DFT results

r2SCAN+rVV10 with HSE06 band edges gives an interstitial H atom (H_i) in TeSe5 (C2, no. 5) a ZPL energy for electron capture by the 0 charge state of 1.08 eV, an E_rel (e⁻ capture at q = 0) of 0.12 eV, an average phonon energy for electron capture in charge state 0 of 45 meV, a classical ΔEb for nonradiative electron capture at charge 0 of 1.93 eV, a PL band maximum ħω_max for radiative capture of a CBM electron in charge state 0 of 0.96 eV and a 300 K emission peak width (FWHM) for capture of a CBM electron by the 0 charge state of 0.21 eV.
r²SCAN gives MgScInBr6 (P312, no. 149) an electronic band gap at the r2SCAN level without SOC of 2.25 eV.
r²SCAN gives Y2PdGa10 (I4/mmm, no. 139) a mean Y Bader volume of 17.6 Å³, a mean Pd Bader volume of 19.4 Å³ and a mean Ga Bader volume of 19.0 Å³.
rMS-RPBEl gives BaWAs3 (C2/m, no. 12) a density of electronic states g(E) within roughly 0.2 eV on either side of the Fermi level of 0.387 states/eV per atom.
r2SCAN+rVV10 gives Amm2 BaTiO3(100) on I4mm Pb2ZrTiO6(110) [perovskite (100)] an ideal work of separation of 2.59 J/m^2, a shortest nearest-neighbor distance across the interface of 1.99 angstrom and an interfacial dipole shift of -2.47 eV.
r2SCAN+rVV10 and r2SCAN gives K5Te3 (I4/m, no. 87) a hole Fröhlich parameter αh of 4.87, a hole-polaron binding energy Eb of 86 meV and an average LO phonon energy of 16 meV.
r2SCAN+rVV10 predicts that C16H17CuNO4S (P-1, no. 2) has a 2p orbital population per N atom (occupied states) of 3.6, an occupied N 2p band center relative to the valence band maximum of -4.65 eV, a 1s orbital population per H atom (occupied states) of 0.7, an occupied H 1s band center relative to the valence band maximum of -5.87 eV, a 3d orbital population per Cu atom (occupied states) of 9.2 and an occupied Cu 3d band center relative to the valence band maximum of -2.28 eV.
r2SCAN+rVV10 predicts that SrC (strontium monocarbide) (C2/m, no. 12) has a volumetric mass density of 3.00 g/cc.
r²SCAN predicts that MoZn3 (Pm-3m, no. 221) has a volume-specific absorption cross-section σ_abs/V of a small sphere in H₂O (400–700 nm) of 8.6 μm²/μm³ and a volume-specific absorption cross-section σ_abs/V of a small sphere in H₂O (700–1350 nm) of 6.9 μm²/μm³.
PET-OMAD-S (machine-learned potential) gives WZnAl2 (I4/mmm) a wavenumber of the lowest-lying optical phonon at the Brillouin zone centre (negative if imaginary) of 121.2 cm^-1.
r2SCAN+rVV10 predicts that C8H34Al2N6O16P4 (P-1, no. 2) has a NN N–H separation of 1.03 angstrom, a NN H–C separation of 1.09 angstrom, a NN P–O separation of 1.51 angstrom and a NN Al–O separation of 1.74 angstrom.
r²SCAN gives a TiBi2(0 1 0) slab (Fddd, no. 70) (terminated by half a plane of Ti2Bi2 over Bi) a shift of the outer Ti atoms toward the vacuum, relative to the slab midplane of -0.31 angstrom and a shift of the outer Bi atoms toward the vacuum, relative to the slab midplane of 0.07 angstrom.
r²SCAN predicts that Mg4MnN4 (P-1, no. 2) has a C11 of 243 GPa, a C12 of 69.4 GPa, a C13 of 82.3 GPa, a C22 of 223 GPa, a C23 of 103 GPa and a C33 of 233 GPa.
r²SCAN gives LaRh5Ge2 (Immm, no. 71) an ωp of 3.76 eV, an RMS Fermi velocity of 3.96 ×10⁵ m/s, a ρ·λ of 14.7 ×10⁻¹⁶ Ω m², a min. plasma freq. of 3.48 eV, a max. plasma freq. of 4.18 eV and a resistivity–mean free path product along the best axis of 12.7 ×10⁻¹⁶ Ω m².
r2SCAN+rVV10 gives K2SCl4 (I4/mmm, no. 139) a volume of 28.1 A^3/atom.
r2SCAN shifted to the HSE06 gap predicts that LiRhGeO4 (Imma) has an index of refraction for a-polarized light (589 nm) of 2.06, a nb(589 nm) of 2.20 and a nc(589 nm) of 2.10.